Q: What does r2SCAN meta-GGA give for AgAlGeSeS3 (space group P1)?
A: The unit cell volume is 161.0 Å³ and the number of atoms in the cell is 7.

Task: estimate the r2SCAN meta-GGA result for Pt9CuSb2 (space group No. 123).
Answer: volume of the unit cell (Z = 1) 190.7 Å³